Simulation summary

Calculations on hexagonal Ti2GaC(0001) deposited on cubic ZnGa2O4(111) with r²SCAN+rVV10 with HSE06 band edges (remark: this method failed a lab check: a barrier's change between two metals on one substrate) yield a Φ_Bn of -0.18 eV and a Φ_Bp of 4.60 eV.
With r²SCAN+rVV10 with HSE06 band edges, we obtain for a Na(110) coating on Bi2O3(010) (remark: the interface didn't stay intact) a Φ_Bn of 1.09 eV.
With r²SCAN+rVV10 with HSE06 band edges, we obtain for a Ni(111) coating on LiF(001) a Φ_Bn of 6.44 eV.
Calculations on tetragonal Zr3Si(100) deposited on TiO2(112) [I41/amd] with r²SCAN+rVV10 with HSE06 band edges (remark: this method failed a lab check: a barrier's change between two metals on one substrate) yield a Φ_Bn of 0.18 eV and a Φ_Bp of 3.41 eV.
With r²SCAN+rVV10 with HSE06 band edges, we obtain for cubic TmAu(110) deposited on tetragonal PbTiO3(210), coincidence cell 3 (remark: this method failed a lab check: a barrier's change between two metals on one substrate; 4f levels left out) a Φ_Bn of 0.340 eV and a Φ_Bp of 2.52 eV.
With r²SCAN with HSE06 band edges, we obtain for SiGe(100) contacted by TiCr2 (remark: this method failed its lab check) a Φ_Bn of 0.63 eV and a Φ_Bp of 0.40 eV.
Calculations on the amorphous Ca2La2O5–4H-SiC interface with r²SCAN with hybrid band edges (remark: a learned potential made the glass; this method failed a lab check: barrier for electrons) yield a ΔE_c (Ca2La2O5 relative to 4H-SiC) of -0.136 eV.
With r²SCAN+rVV10 with HSE06 band edges, we obtain for MAX-phase V2GaC(0001) deposited on cubic BeSe(110) (remark: this method failed a lab check: a barrier's change between two metals on one substrate) a Φ_Bn of 1.02 eV and a Φ_Bp of 2.31 eV.
Calculations on monoclinic MoO2(010) deposited on α-B6O(0001) with r²SCAN+rVV10 with HSE06 band edges (remark: this method failed a lab check: a barrier's change between two metals on one substrate) yield a Φ_Bn of 0.215 eV and a Φ_Bp of 2.59 eV.
With r²SCAN with HSE06 band edges, we obtain for Si(110) contacted by Gd3Si5, with Ga segregated at the interface (remark: this method failed its lab check; 4f levels left out) a Φ_Bn of 0.62 eV and a Φ_Bp of 0.50 eV.
With r²SCAN+rVV10 with HSE06 band edges, we obtain for cubic YPt3(110) deposited on ferroelectric orthorhombic HfO2(110) (remark: this method failed a lab check: a barrier's change between two metals on one substrate) a Φ_Bn of 2.95 eV and a Φ_Bp of 3.09 eV.
Calculations on Pnma Ni3B(010) on Fd-3m C(111) with r²SCAN+rVV10 with HSE06 band edges (remark: this method failed a lab check: a barrier's change between two metals on one substrate) yield a Φ_Bn of 4.51 eV and a Φ_Bp of 0.792 eV.
Calculations on hexagonal TaB2(10-11) deposited on cubic InAs(110) with r²SCAN+rVV10 with HSE06 band edges (remark: this method failed a lab check: a barrier's change between two metals on one substrate) yield a Φ_Bn of -0.59 eV and a Φ_Bp of 0.88 eV.
Calculations on Fm-3m InTe(100) on Fm-3m KCl(100), fit 2 with r²SCAN+rVV10 with HSE06 band edges (remark: this method failed a lab check: a barrier's change between two metals on one substrate) yield a Φ_Bn of 3.27 eV and a Φ_Bp of 3.33 eV.
With r²SCAN with hybrid band edges, we obtain for the amorphous SiO0.8N0.8–4H-SiC interface (remark: a learned potential made the glass; this method failed a lab check: barrier for electrons) a ΔE_c (SiO0.8N0.8 relative to 4H-SiC) of 2.359 eV.
With r²SCAN+rVV10 with HSE06 band edges, we obtain for tetragonal Nb4N5(100) deposited on orthorhombic V2MoO8(010) (remark: this method failed a lab check: a barrier's change between two metals on one substrate) a Φ_Bn of -0.14 eV and a Φ_Bp of 2.09 eV.
Calculations on orthorhombic Pt3Ge2(001) deposited on orthorhombic FeP2(010) with r²SCAN+rVV10 with HSE06 band edges (remark: this method failed a lab check: a barrier's change between two metals on one substrate) yield a Φ_Bn of 0.334 eV and a Φ_Bp of 1.28 eV.
With r²SCAN with HSE06 band edges, we obtain for AlN(000-1) contacted by RhBi (remark: this method failed its lab check) a Φ_Bn of 3.90 eV and a Φ_Bp of 1.71 eV.
Calculations on interstitial Cl at the type-A NiSi2(111)/Si(111) interface (1.95×10¹⁴ atoms/cm²) with r2SCAN (remark: another sort of site lies lower; an idealized interface; this method failed its lab check) yield a barrier height for electrons (Φ_B,n) of 0.54 eV and a valence-band Schottky barrier of 0.24 eV.
With r²SCAN+rVV10 with HSE06 band edges, we obtain for hexagonal AuSn(10-10) deposited on tetragonal ZnGeAs2(101) (remark: this method failed a lab check: a barrier's change between two metals on one substrate) a Φ_Bn of 0.65 eV and a Φ_Bp of 0.37 eV.
With r²SCAN with HSE06 band edges, we obtain for Ge(110) contacted by MgRh (remark: this method failed its lab check) a Φ_Bn of 0.63 eV and a Φ_Bp of 0.02 eV.
With r²SCAN+rVV10 with HSE06 band edges, we obtain for tetragonal CoPt(100) deposited on monoclinic Al2O3(100) (remark: this method failed a lab check: a barrier's change between two metals on one substrate) a Φ_Bn of 2.44 eV and a Φ_Bp of 4.20 eV.
Calculations on fcc Pd(100) deposited on tetragonal Sr2ZnN2(001) with r²SCAN+rVV10 with HSE06 band edges (remark: this method failed a lab check: a barrier's change between two metals on one substrate) yield a Φ_Bn of 0.970 eV and a Φ_Bp of 0.650 eV.
Calculations on amorphous NdScO3 on 4H-SiC with r²SCAN with hybrid band edges (remark: a learned potential made the glass; this method failed a lab check: barrier for electrons; 4f levels left out) yield a ΔE_c (NdScO3 relative to 4H-SiC) of 0.243 eV.